First-principles data

With r2SCAN+rVV10, we obtain for CdSn₂F₆·6H₂O (space group P1̄, #2) an electron m* at 16° relative to [011̄] of 0.62 m_e, a conduction-band effective mass 7° off the bc-plane normal of 1.1 m_e and an electron m* at 15° relative to [011] of 1.6 m_e.